Computed values

According to DFT (r2SCAN), ZnMg2Ba in R3m has a unscreened plasma energy of free electrons of 3.64 eV, a least unscreened plasma energy over polarisations of 2.43 eV, a lowest plasmon of 8.89 eV, a plasmonic quality −ε1/ε2 at 633 nm of 0.26, a sunlight absorbed by an opaque piece of 39 % and a daylight through a 10 nm film of 35 %.
According to DFT (r2SCAN), GaAgMg2 in P4/mmm has a unscreened plasma energy of free electrons of 8.22 eV, a lowest plasmon of 11.60 eV, a plasmonic quality −ε1/ε2 at 633 nm of 2.1, a sunlight absorbed by an opaque piece of 17 %, a daylight through a 10 nm film of 28 % and a width of hyperbolic range of 0.00 eV.
According to DFT (r2SCAN), Mg8Cu2Ag in C2/m has a unscreened plasma energy of free electrons of 6.48 eV, a least unscreened plasma energy over polarisations of 6.24 eV, a lowest plasmon of 11.12 eV, a plasmonic quality −ε1/ε2 at 633 nm of 1.3, a sunlight absorbed by an opaque piece of 19 % and a daylight through a 10 nm film of 18 %.
At the DFT (r2SCAN) level, ScLaGe in P4/nmm shows a unscreened plasma energy of free electrons of 2.31 eV, a lowest plasmon of 13.53 eV, a sunlight absorbed by an opaque piece of 55 %, a daylight through a 10 nm film of 24 %, a width of hyperbolic range of 0.00 eV and a mean interband ε2 from 800 to 2500 nm of 15.